First-principles data

According to DFT (r2SCAN), C16 O2 Ta5 Zr12 [P-3m1] has an average volume per atom of 12.4 Å3/atom.